compound; symmetry; theory; result
TiCrIr2B2; P-62m; r2SCAN meta-GGA; "modulus of the chromium nuclear quadrupole coupling e²Qq/h 7.35 MHz; highest Cr NQR frequency 3.68 MHz"
Ag9In2Bi; P4/mmm; r2SCAN meta-GGA; density of states at the Fermi level with spin-orbit coupling 0.28 per eV per atom
epsilon-Au3In; -; r2SCAN meta-GGA; "averaged Au self-IFC 63 N/m; averaged In self-IFC 78 N/m"
Ca2InN; Cmcm; r2SCAN meta-GGA; "interband contribution to ε2 at 0.5 eV 18; interband contribution to ε2 at 0.75 eV 36; interband contribution to ε2 at 1 eV 10; interband contribution to ε2 at 1.25 eV 6.4; interband contribution to ε2 at 1.5 eV 5.5; interband contribution to ε2 at 2 eV 10"